DFT results

orthorhombic LuVO3 (space group Pnma), (100) facet, on: cation
functional: r2SCAN+U
remark: with the NH3 split
adsorption energy of NH3 on a metal or metalloid ion: -1.85 eV